Calculated properties

crystal & symmetry & theory & hole mass (in the ab plane) [m_e] & hole mass (along c) [m_e] \\
\hline
silver rhodium oxide (AgRhO$_2$) & P6$_3$/mmc, No. 194 & r2SCAN & 2.9 & 2.2 \\